Computed values

Ba<sub>4</sub>Hg<sub>3</sub>In [I4/mmm, #139] was studied in DFT (r2SCAN), where its reflectivity (450 nm) equals 66 %, its reflectivity (550 nm) equals 62 %, its reflectivity (633 nm) equals 63 % and its reflectivity (650 nm) equals 63 %.
Within DFT (r2SCAN), Ca<sub>6</sub>In<sub>5</sub>Bi [Cmmm, #65] is found to have an elastic stiffness C11 of 74.6 GPa, an elastic stiffness C12 of 10.4 GPa, an elastic stiffness C13 of 31.9 GPa, an elastic stiffness C22 of 68.6 GPa, an elastic stiffness C23 of 27.0 GPa and an elastic stiffness C33 of 51.1 GPa.
MgHfTa [Cmme, #67] was studied in DFT (r2SCAN), where its Mg-site V<sub>zz</sub> equals -0.83 ×10²¹ V/m², its (V<sub>xx</sub> − V<sub>yy</sub>)/V<sub>zz</sub> at the Mg site equals 0.43, its size of the Mg NMR quadrupolar coupling C<sub>Q</sub> equals 3.98 MHz, its highest zero-field quadrupole resonance frequency of the Mg nuclei equals 1.15 MHz, its Hf-site V<sub>zz</sub> equals -13.1 ×10²¹ V/m² and its (V<sub>xx</sub> − V<sub>yy</sub>)/V<sub>zz</sub> at the Hf site equals 0.46.
Within DFT (r2SCAN), As3P [Pmm2] is found to have a volume-normalized absorption cross section of a small nanosphere in water (400–700 nm) of 6.3 μm²/μm³ and a volume-normalized absorption cross section of a small nanosphere in water (700–1350 nm) of 2.4 μm²/μm³.